Simulation summary

Compound & Symmetry & Functional & Result \\
\hline
V$_6$MoFe & Cmmm & r²SCAN & energy above hull (E$_{hull}$) 32 meV atom⁻¹; cohesive energy E$_c$ 4.84 eV/atom; density of states at the Fermi level 1.05 per eV per atom; Sommerfeld constant without mass enhancement 19.76 mJ/(mol K²); ρ$_{calc}$ 7.23 g cm⁻³ \\
Nd$_2$Zn$_3$Ge$_6$ & Cmcm & r²SCAN & energy above hull (E$_{hull}$) 6 meV atom⁻¹; density of states at the Fermi level 0.19 per eV per atom; Sommerfeld constant without mass enhancement 5.0 mJ/(mol K²); ρ$_{calc}$ 7.06 g cm⁻³ \\
Mg$_{14}$MnZn & Amm2 & r²SCAN & energy above hull (E$_{hull}$) 43 meV atom⁻¹; cohesive energy E$_c$ 1.77 eV/atom; density of states at the Fermi level 0.37 per eV per atom; Sommerfeld constant without mass enhancement 14.1 mJ/(mol K²); ρ$_{calc}$ 2.24 g cm⁻³ \\
CaAgAu & Pnma & r²SCAN & energy above hull (E$_{hull}$) 0.0 meV atom⁻¹; cohesive energy E$_c$ 3.37 eV/atom; density of states at the Fermi level 0.36 per eV per atom; Sommerfeld constant without mass enhancement 2.55 mJ/(mol K²); ρ$_{calc}$ 8.53 g cm⁻³; formation energy with SOC -0.581 eV/atom \\
Ca$_3$Mg$_7$Cu$_2$ & R$\bar{3}$m & r²SCAN & energy above hull (E$_{hull}$) 58 meV atom⁻¹; cohesive energy E$_c$ 2.24 eV/atom; density of states at the Fermi level 0.58 per eV per atom; Sommerfeld constant without mass enhancement 16.3 mJ/(mol K²); ρ$_{calc}$ 2.34 g cm⁻³ \\
LaAu$_4$Ge$_2$ & Cmmm & r²SCAN & energy above hull (E$_{hull}$) 13 meV atom⁻¹; cohesive energy E$_c$ 4.09 eV/atom; density of states at the Fermi level 0.29 per eV per atom; Sommerfeld constant without mass enhancement 4.83 mJ/(mol K²); ρ$_{calc}$ 12.67 g cm⁻³; formation energy with SOC -0.465 eV/atom \\
Co3Ni4Ir2 & C2/m & r²SCAN & energy above hull (E$_{hull}$) 28 meV atom⁻¹; cohesive energy E$_c$ 5.22 eV/atom; density of states at the Fermi level 0.76 per eV per atom; Sommerfeld constant without mass enhancement 16.11 mJ/(mol K²); ρ$_{calc}$ 12.62 g cm⁻³; formation energy with SOC 0.003 eV/atom \\
Fe$_3$GeN & Cmcm & r²SCAN & energy above hull (E$_{hull}$) 118 meV atom⁻¹; cohesive energy E$_c$ 4.52 eV/atom; density of states at the Fermi level 0.45 per eV per atom; Sommerfeld constant without mass enhancement 5.30 mJ/(mol K²); ρ$_{calc}$ 7.50 g cm⁻³ \\